| compound | space group | case | method | remark | result |
|---|---|---|---|---|---|
| Ta2Al3Pb | Fmmm | - | PET-MAD-S 1.6 (machine-learned potential) | - | wavenumber of the lowest-lying optical phonon at the Brillouin zone centre (negative if imaginary) -36.51 cm^-1 |
| RbAgZrF<sub>6</sub> | P312 | - | PET-MAD-S 1.6 (machine-learned potential) | - | wavenumber of the lowest-lying optical phonon at the Brillouin zone centre (negative if imaginary) 27.93 cm^-1 |
| AuCoTe2 | P63/mmc | - | r2SCAN | - | wavenumber of the lowest-lying optical phonon at the Brillouin zone centre (negative if imaginary) 17.80 cm^-1 |
| CoNi<sub>3</sub>Mn<sub>2</sub> | P2/m | lattice fixed to that of CoNi<sub>3</sub>Al<sub>2</sub> | PBEsol | - | wavenumber of the lowest-lying optical phonon at the Brillouin zone centre (negative if imaginary) 96.42 cm^-1 |
| CsNa2RhCl6 | R-3 | - | r2SCAN | - | wavenumber of the lowest-lying optical phonon at the Brillouin zone centre (negative if imaginary) 37.82 cm^-1; one-third of the trace of the high-frequency dielectric tensor 2.616; zero-frequency electronic refractive index (directional average) 1.618; linear birefringence (e-ray index minus o-ray index) -0.083 |
| K<sub>3</sub>Ta<sub>2</sub>BiO<sub>9</sub> | P-3m1 | (0001) plane strained biaxially by +2.25% | PBEsol | - | wavenumber of the lowest-lying optical phonon at the Brillouin zone centre (negative if imaginary) 115.4 cm^-1 |
| Ag<sub>3</sub>CuBr<sub>8</sub> | R-3m | - | PET-MAD-S 1.6 (machine-learned potential) | - | wavenumber of the lowest-lying optical phonon at the Brillouin zone centre (negative if imaginary) -25.86 cm^-1 |
| NiAgSn | I4/mmm | - | PBEsol | - | wavenumber of the lowest-lying optical phonon at the Brillouin zone centre (negative if imaginary) 73.66 cm^-1 |
| Ir<sub>2</sub>PtCuAl<sub>4</sub> | C222 | - | PBEsol | - | wavenumber of the lowest-lying optical phonon at the Brillouin zone centre (negative if imaginary) 82.74 cm^-1; electron-phonon coupling parameter 0.229; electronic MFP λ<sub>e</sub> (T = 300 K) 11.84 nm |
| Y<sub>6</sub>Zn<sub>3</sub>AlGa<sub>2</sub> | Immm | ε = +3.6% along [001], all other strain components zero | PET-OMat-S (machine-learned potential) | - | wavenumber of the lowest-lying optical phonon at the Brillouin zone centre (negative if imaginary) 61.52 cm^-1 |
| NaLi<sub>2</sub>MoF<sub>6</sub> | R-3 | ε_[0001] = +1.5%, uniaxial | r2SCAN | - | wavenumber of the lowest-lying optical phonon at the Brillouin zone centre (negative if imaginary) 113.6 cm^-1 |
| Ba2OsBiO6 | R-3 | +1.5% uniaxial strain along [1-100], other dimensions held | PBEsol | not the ground state | wavenumber of the lowest-lying optical phonon at the Brillouin zone centre (negative if imaginary) 48.16 cm^-1 |
| Cd<sub>2</sub>AsI | I-42d | - | PET-OMAD-S (machine-learned potential) | - | wavenumber of the lowest-lying optical phonon at the Brillouin zone centre (negative if imaginary) 28.03 cm^-1 |
| ScTe | P6<sub>3</sub>/mmc | under an applied pressure of 4.5 GPa | r2SCAN | - | wavenumber of the lowest-lying optical phonon at the Brillouin zone centre (negative if imaginary) 82.88 cm^-1 |
| CsRbAu<sub>2</sub>Br<sub>2</sub>F<sub>4</sub> | Cm | - | PBEsol | - | wavenumber of the lowest-lying optical phonon at the Brillouin zone centre (negative if imaginary) 24.03 cm^-1 |
| Fe2Co3Ge | P-3m1 | -1% uniaxial strain along [0001] | r2SCAN | - | wavenumber of the lowest-lying optical phonon at the Brillouin zone centre (negative if imaginary) 182.0 cm^-1 |